First-principles data

At the r²SCAN level, chalcopyrite CdSiAs<sub>2</sub> in I-42d, no. 122 shows a volume of the conventional unit cell of 383.5 Å³ and a number of formula units Z of 4.
At the r²SCAN level, Au<sub>2</sub>CuSbSe<sub>4</sub> in I-42m, no. 121 shows a cell volume (16 atoms) of 407.6 Å³.
According to r²SCAN, Y<sub>4</sub>C<sub>2</sub>Cl<sub>5</sub> in Immm, no. 71 has a unit cell volume (Z = 2) of 471.7 Å³ and a volume per atom of 21.44 Å³.
According to HSE, In<sub>3</sub>S<sub>4</sub> in Fd-3m, no. 227 has a cell volume V of 1348 Å³ and a number of atoms in the cell of 56.
According to GGA-PBEsol, ordered Sn<sub>0.5</sub>Ge<sub>0.5</sub> in Fm-3m, no. 225 has a unit cell volume of 190.9 Å³ and a number of atoms in the cell of 8.
According to N12, Na<sub>2</sub>AlH<sub>5</sub> in P4/mmm, no. 123 has a cell volume (8 atoms) of 94.12 Å³.
According to GGA-PBEsol, AgCuGa<sub>2</sub>Se<sub>4</sub> in I-42m, no. 121 has a conventional cell volume of 365.9 Å³ and a number of formula units Z of 2.
At the GGA-PBE level, SnCd<sub>2</sub>SeTe<sub>2</sub> in Imm2, no. 44 shows a unit cell volume (Z = 2) of 339.3 Å³ and a volume per atom of 28.28 Å³.